DFT results

## rhombohedral elemental antimony [R-3m]
r2SCAN0 results
θ_Debye: 204 K
measured: Debye temperature = 211 K (low-temperature value)